Calculated properties

PdCd2Ga (P63/mmc) by r2SCAN, harmonic -> r²SCAN-calculated S_vib at 298 K 169.6 J/(mol K), r2SCAN maximum zone-center phonon frequency without the nonanalytic correction 193 1/cm, most negative vibrational frequency with the r2SCAN meta-GGA (0 if all frequencies are real) 0 1/cm, lowest Γ-point optical phonon frequency (r2SCAN, negative if imaginary) 61 1/cm, r²SCAN mean phonon frequency 115 1/cm, E_ZPE (r2SCAN) 21.3 meV/atom
Cu6InO8 (Fm-3m) by r2SCAN, harmonic -> r²SCAN-calculated S_vib at 298 K 290 J/(mol K), r2SCAN maximum zone-center phonon frequency without the nonanalytic correction 591 1/cm, most negative vibrational frequency with the r2SCAN meta-GGA (0 if all frequencies are real) 0 1/cm, lowest Γ-point optical phonon frequency (r2SCAN, negative if imaginary) 122 1/cm, r²SCAN mean phonon frequency 344 1/cm, E_ZPE (r2SCAN) 64.0 meV/atom
D019 Mg3Sn by r2SCAN, harmonic -> r²SCAN-calculated S_vib at 298 K 141.2 J/(mol K), r2SCAN maximum zone-center phonon frequency without the nonanalytic correction 262 1/cm, most negative vibrational frequency with the r2SCAN meta-GGA (0 if all frequencies are real) 0 1/cm, lowest Γ-point optical phonon frequency (r2SCAN, negative if imaginary) 85 1/cm, r²SCAN mean phonon frequency 155 1/cm, E_ZPE (r2SCAN) 28.9 meV/atom
4H-Ag by r2SCAN, harmonic -> r²SCAN-calculated S_vib at 298 K 43.4 J/(mol K), r2SCAN maximum zone-center phonon frequency without the nonanalytic correction 164 1/cm, most negative vibrational frequency with the r2SCAN meta-GGA (0 if all frequencies are real) 0 1/cm, lowest Γ-point optical phonon frequency (r2SCAN, negative if imaginary) 48 1/cm, r²SCAN mean phonon frequency 106 1/cm, E_ZPE (r2SCAN) 19.7 meV/atom; vs measured: Ag (fcc, Fm-3m): standard entropy 42.6 J/(mol K) (298 K)
cubic BaSnO3 (Pm-3m) by r2SCAN, harmonic -> r²SCAN-calculated S_vib at 298 K 120.0 J/(mol K), r2SCAN maximum zone-center phonon frequency without the nonanalytic correction 615 1/cm, most negative vibrational frequency with the r2SCAN meta-GGA (0 if all frequencies are real) 0 1/cm, lowest Γ-point optical phonon frequency (r2SCAN, negative if imaginary) 132 1/cm, r²SCAN mean phonon frequency 291 1/cm, E_ZPE (r2SCAN) 54.2 meV/atom; vs measured: highest zone-centre phonon 723 cm⁻¹ (cubic perovskite, single crystal, LO3 mode, flux-grown, far-IR spectroscopy)
NiMn5N5 (C2/m) by r2SCAN, harmonic -> r²SCAN-calculated S_vib at 298 K 212 J/(mol K), r2SCAN maximum zone-center phonon frequency without the nonanalytic correction 580 1/cm, most negative vibrational frequency with the r2SCAN meta-GGA (0 if all frequencies are real) 0 1/cm, lowest Γ-point optical phonon frequency (r2SCAN, negative if imaginary) 150 1/cm, r²SCAN mean phonon frequency 321 1/cm, E_ZPE (r2SCAN) 59.8 meV/atom
CdIn7 (Fm-3m) by r2SCAN, harmonic -> r²SCAN-calculated S_vib at 298 K 471.2 J/(mol K), r2SCAN maximum zone-center phonon frequency without the nonanalytic correction 119 1/cm, most negative vibrational frequency with the r2SCAN meta-GGA (0 if all frequencies are real) 0 1/cm, lowest Γ-point optical phonon frequency (r2SCAN, negative if imaginary) 21 1/cm, r²SCAN mean phonon frequency 61 1/cm, E_ZPE (r2SCAN) 11.3 meV/atom